DFT results

TlPtK [Pnma, #62]; a learned potential, harmonic, at constant volume, on a structure that the potential relaxed and DFT didn't; harmonic heat capacity at 298 K by a learned potential 73.2 J/(mol K)
ReO₂Cl₂ [C2/m, #12]; a learned potential, harmonic, at constant volume, on a structure that the potential relaxed and DFT didn't; harmonic heat capacity at 298 K by a learned potential 101.5 J/(mol K)